{"formula": "SnRu2La2", "sg": "C2/c", "xc": "r2SCAN meta-GGA", "bulk modulus [GPa]": 89}
{"formula": "AlAu3Ba2", "sg": "Pmm2", "xc": "r2SCAN meta-GGA", "interband ε2 (0.5 eV)": 69, "interband ε2 (0.75 eV)": 37, "interband ε2 (1 eV)": 24, "interband ε2 (1.25 eV)": 22, "interband ε2 (1.5 eV)": 15, "interband ε2 (2 eV)": 9.1}
{"formula": "CaAlCmO4", "sg": "I4mm", "xc": "HSE06 hybrid DFT", "calculated band gap [eV]": 4.76}
{"formula": "NiMoP", "sg": "Pnma", "case": "Mo-site Cr, site fraction 1/8", "xc": "PBEsol+DMFT", "largest lasting moment of a d shell in the paramagnet [μB]": 2.565, "largest instantaneous moment of a d shell [μB]": 3.057}
{"formula": "Al5As3S3", "sg": "Pmm2", "case": "S on the As site, 1c site (0.5, 0, 0.26), most favorable growth conditions for this defect", "xc": "r2SCAN with HSE06 band edges", "formation energy with Fermi level at valence band top (charge +1) [eV]": -0.85, "formation energy with Fermi level at valence band top (charge 0) [eV]": 1.38, "formation energy with Fermi level at valence band top (charge -1) [eV]": 3.64}
{"formula": "Al5ZnS8", "sg": "I-4m2", "case": "neutral vacant Al site (4-fold site), cell size N_atoms = 28", "xc": "BEEF-vdW", "density of states within about 0.4 eV of the Fermi level [states/eV per atom]": 0.234}
{"formula": "ordered Sn0.375Ge0.625Se0.375Te0.625", "sg": "Pm", "xc": "r2SCAN meta-GGA", "calculated widest gap near the Fermi level [eV]": 0.300, "calculated gap between filled and empty levels [eV]": 0.300}
{"formula": "ordered InP0.25As0.75", "sg": "R-3m", "case": "(11-20) slab, 7.9 Å slab", "xc": "r2SCAN meta-GGA", "mean distance to the nearest neighbour [Å]": 2.669, "distance between the film's outermost nuclei [Å]": 6.276, "shortest distance between two atoms [Å]": 2.612}
{"formula": "Sc5SiO5", "sg": "C2/m", "xc": "r2SCAN meta-GGA", "density [g/cm³]": 3.50}
{"formula": "Sn3Y10Sb3", "sg": "P-62m", "xc": "r2SCAN meta-GGA", "interband ε2 (3 eV)": 12, "interband ε2 (5 eV)": 9.5}
{"formula": "Pt8MnLa3", "sg": "R3m", "xc": "r2SCAN meta-GGA", "electrons per atom (filled shells, Pt 5d)": 8.9, "band centre from the Fermi level (filled shells, Pt 5d) [eV]": -3.46}
{"formula": "Ga2ZnAg", "sg": "C2/c", "xc": "r2SCAN meta-GGA", "electrons per atom (filled shells, Ag 4d)": 9.8, "band centre from the Fermi level (filled shells, Ag 4d) [eV]": -5.41, "electrons per atom (filled shells, Zn 3d)": 10, "band centre from the Fermi level (filled shells, Zn 3d) [eV]": -7.93, "electrons per atom (filled shells, Ga 4s)": 1.3, "band centre from the Fermi level (filled shells, Ga 4s) [eV]": -6.21}
{"formula": "C4H7N3O2", "sg": "P2_1/c", "xc": "HSE06 hybrid DFT", "calculated least direct gap [eV]": 4.85, "calculated band gap with spin-orbit coupling [eV]": 4.78}
{"formula": "ordered GeSe0.75S0.25", "sg": "P-1", "case": "(-112) slab, terminated by 2 Se over Se", "xc": "r2SCAN+rVV10", "tensile surface stress averaged over directions [N/m]": 0.2}
{"formula": "4H-SiC", "case": "complex of Si-site Mg and C-site S", "xc": "HSE06 hybrid DFT", "remark": "at or just beyond a band edge in HSE06", "transition level above valence band (+2/+1) [eV]": -0.03, "transition level below conduction band (+2/+1) [eV]": 3.17}
{"formula": "Ca3Ti2O7", "sg": "Cmc21", "case": "La on Ca's site, site 4a at 0 0.25 0, in the growth that favours it most", "xc": "r2SCAN with HSE06 band edges", "remark": "further charges may be stable", "formation energy with Fermi level at valence band top (charge +1) [eV]": -3.78}